First-principles data

formula & functional & remark & result \\
\hline
Ti2AlC(0001) (P63/mmc) contact on SiGe(110) (F-43m) & r²SCAN+rVV10 with HSE06 band edges & this method failed a lab check: a barrier's change between two metals on one substrate & electron barrier 0.66 eV; hole barrier 0.35 eV \\
interface between Ni3Sb and AlAs(110) & r²SCAN with HSE06 band edges & this method failed its lab check & electron barrier 0.84 eV; hole barrier 1.15 eV \\
Fm-3m Au(111) on Ia-3 Y2O3(110) & r²SCAN+rVV10 with HSE06 band edges & this method failed a lab check: a barrier's change between two metals on one substrate & electron barrier 3.27 eV; hole barrier 2.41 eV \\
Co(0001)/zircon-structured ScPO4(100) stack & r²SCAN+rVV10 with HSE06 band edges & - & electron barrier 2.18 eV \\
single-layer α-In2Se3 (octahedral In down) supported on Nb(100) & r²SCAN+rVV10 with HSE06 band edges & the sheet didn't stay whole; this method failed a lab check: a barrier's change between two contacts, against spectra & electron barrier 0.131 eV; hole barrier 1.407 eV \\
a-Ta0.6Si0.4O1.4N0.6 on 4H-SiC & r²SCAN with hybrid band edges & a learned potential made the glass; this method failed a lab check: barrier for electrons & electron barrier 0.091 eV \\
Pt5Ga3 on Si(111) & r²SCAN with HSE06 band edges & this method failed its lab check & electron barrier 0.79 eV; hole barrier 0.33 eV \\
NiGe(001) (Pnma) contact on KAs(001) (P212121) & r²SCAN+rVV10 with HSE06 band edges & this method failed a lab check: a barrier's change between two metals on one substrate & electron barrier 0.57 eV; hole barrier 0.77 eV \\